DFT results

HSE06 run on tetragonal lanthanum oxyfluoride, lanthanum vacancy (V_La) finished: transition level ε(0/+) measured from the VBM = 1.39 eV, transition level ε(0/+) measured down from the CBM = 4.98 eV
r²SCAN+rVV10 run on MnMo2Se4S2 [Cc, no. 9] finished: C44 = 64.0 GPa, C55 = 13.6 GPa, C66 = 14.0 GPa, C15 = 0.2 GPa, C25 = -2.5 GPa, C35 = -5.0 GPa
HISS run on ZrTiSn [I4/mmm, no. 139], (100) face, 5.9 Å slab (remark: doubtful: it includes the strain energy of another functional's geometry) finished: E_surf = 1.9 J/m²
r²SCAN+U run on BaMgCo2F8 [P-1, no. 2] finished: energy above hull (E_hull) = 106 meV/atom, density ρ = 4.22 g/cm3